First-principles data

With r2SCAN with spin–orbit coupling, we obtain for electrons in BaUSi2O8 [Cmcm] (remark: The electrons are so heavy that they may hop rather than move in bands, which the calculation assumes) a highest power factor over relaxation time (300 K) of 0.18 ×10¹⁰ W/(m K² s), a highest power factor over relaxation time (600 K) of 0.15 ×10¹⁰ W/(m K² s) and a highest power factor over relaxation time (900 K) of 0.25 ×10¹⁰ W/(m K² s).
With HSE06 with spin–orbit coupling, we obtain for hole carriers in NaLa2TaO6 [#14] a highest power factor over relaxation time (300 K) of 15 ×10¹⁰ W/(m K² s), a highest power factor over relaxation time (600 K) of 16 ×10¹⁰ W/(m K² s) and a highest power factor over relaxation time (900 K) of 16 ×10¹⁰ W/(m K² s).
With r2SCAN with spin–orbit coupling, we obtain for CB electrons in ordered CuInTe0.5S1.5 [#5] (remark: The undoped crystal's own electrons and holes change the coefficient by 10 μV/K or more up to 10¹⁸ per cm³ at 600 K and up to 10¹⁹ at 900 K, and the second set's often at heavier doping and lower temperature too. Those values hang on the gap, and on giving electrons and holes the same relaxation time. r2SCAN usually makes a gap too narrow. HSE06 gives these bands a gap of 1.01 eV) a highest power factor over relaxation time (with a coefficient of at least 100 microvolt per K, 900 K) of 5.6 ×10¹⁰ W/(m K² s).
Calculations on electrons in Ca2HfTiO6 [P21/c] with r2SCAN with spin–orbit coupling yield a highest power factor over relaxation time (300 K) of 28 ×10¹⁰ W/(m K² s), a highest power factor over relaxation time (600 K) of 58 ×10¹⁰ W/(m K² s) and a highest power factor over relaxation time (900 K) of 74 ×10¹⁰ W/(m K² s).
With HSE06 with spin–orbit coupling, we obtain for holes in Ag2Sc2HfS6 [P-31m] a highest power factor over relaxation time (300 K) of 34 ×10¹⁰ W/(m K² s), a highest power factor over relaxation time (600 K) of 65 ×10¹⁰ W/(m K² s) and a highest power factor over relaxation time (900 K) of 91 ×10¹⁰ W/(m K² s).
Calculations on CB electrons in Sr3WO6 [#12] with HSE06 with spin–orbit coupling yield a highest power factor over relaxation time (with a coefficient of at least 100 microvolt per K, 300 K) of 12 ×10¹⁰ W/(m K² s).
With r2SCAN with spin–orbit coupling, we obtain for hole carriers in In2GeS4 [#62] (remark: The undoped crystal's own electrons and holes change the coefficient by 10 μV/K or more up to 10¹⁸ per cm³ at 900 K, and the second set's often at heavier doping and lower temperature too. Those values hang on the gap, and on giving electrons and holes the same relaxation time. r2SCAN usually makes a gap too narrow. HSE06 gives these bands a gap of 1.30 eV) a highest power factor over relaxation time (300 K) of 5.6 ×10¹⁰ W/(m K² s), a highest power factor over relaxation time (600 K) of 14 ×10¹⁰ W/(m K² s) and a highest power factor over relaxation time (900 K) of 18 ×10¹⁰ W/(m K² s).
Calculations on hole carriers in double perovskite Ba2ScSbO6 with r2SCAN with spin–orbit coupling yield a highest power factor over relaxation time (300 K) of 34 ×10¹⁰ W/(m K² s), a highest power factor over relaxation time (600 K) of 59 ×10¹⁰ W/(m K² s) and a highest power factor over relaxation time (900 K) of 70 ×10¹⁰ W/(m K² s).
With r2SCAN with spin–orbit coupling, we obtain for electrons in Ca2MgMoO6 [P21/c] a highest power factor over relaxation time (300 K) of 16 ×10¹⁰ W/(m K² s), a highest power factor over relaxation time (600 K) of 29 ×10¹⁰ W/(m K² s) and a highest power factor over relaxation time (900 K) of 31 ×10¹⁰ W/(m K² s).
With HSE06 with spin–orbit coupling, we obtain for hole carriers in Ba3W2O9 [#167] a highest power factor over relaxation time (300 K) of 6.4 ×10¹⁰ W/(m K² s), a highest power factor over relaxation time (600 K) of 7.6 ×10¹⁰ W/(m K² s) and a highest power factor over relaxation time (900 K) of 7.2 ×10¹⁰ W/(m K² s).
With HSE06 with spin–orbit coupling, we obtain for electrons in MgCuAs [P4/nmm] a highest power factor over relaxation time (with a coefficient of at least 100 microvolt per K, 600 K) of 18 ×10¹⁰ W/(m K² s) and a highest power factor over relaxation time (with a coefficient of at least 100 microvolt per K, 900 K) of 42 ×10¹⁰ W/(m K² s).
With HSE06, we obtain for hole carriers in ErCuPb [#186] a highest power factor over relaxation time (300 K) of 0.0072 ×10¹⁰ W/(m K² s), a highest power factor over relaxation time (600 K) of 0.013 ×10¹⁰ W/(m K² s) and a highest power factor over relaxation time (900 K) of 0.052 ×10¹⁰ W/(m K² s).
With HSE06 with spin–orbit coupling, we obtain for hole carriers in alumotantite (AlTaO4) a highest power factor over relaxation time (300 K) of 18 ×10¹⁰ W/(m K² s), a highest power factor over relaxation time (600 K) of 32 ×10¹⁰ W/(m K² s) and a highest power factor over relaxation time (900 K) of 40 ×10¹⁰ W/(m K² s).
With r2SCAN with spin–orbit coupling, we obtain for hole carriers in SnB2S4 [#66] a highest power factor over relaxation time (300 K) of 13 ×10¹⁰ W/(m K² s), a highest power factor over relaxation time (600 K) of 27 ×10¹⁰ W/(m K² s) and a highest power factor over relaxation time (900 K) of 38 ×10¹⁰ W/(m K² s).
With r2SCAN with spin–orbit coupling, we obtain for CB electrons in Sc4O4Se3 [#38] (remark: The undoped crystal's own electrons and holes change the coefficient by 10 μV/K or more up to 10¹⁸ per cm³ at 900 K, and the second set's often at heavier doping and lower temperature too. Those values hang on the gap, and on giving electrons and holes the same relaxation time. r2SCAN usually makes a gap too narrow. HSE06 gives these bands a gap of 1.39 eV) a highest power factor over relaxation time (300 K) of 29 ×10¹⁰ W/(m K² s), a highest power factor over relaxation time (600 K) of 56 ×10¹⁰ W/(m K² s) and a highest power factor over relaxation time (900 K) of 77 ×10¹⁰ W/(m K² s).
With HSE06 with spin–orbit coupling, we obtain for CB electrons in ordered Ba0.5Sr0.5Te2 [#125] a highest power factor over relaxation time (with a coefficient of at least 100 microvolt per K, 300 K) of 32 ×10¹⁰ W/(m K² s).